First-principles data

hcp Pb (P63/mmc) / PET-MAD-S 1.6 (machine-learned potential) / unit cell volume (2 atoms): 62.62 Å³
AsCo2Cu2P (P4mm) / PBEsol / unit cell volume: 70.95 Å³ / number of atoms in the cell: 6
NbSnS3Se (Pm) / r²SCAN+rVV10 / unit cell volume: 138.1 Å³ / number of atoms in the cell: 6
Ba2O9Ti5 (Pmm2) / r²SCAN+U / unit cell volume: 198.9 Å³ / number of atoms in the cell: 16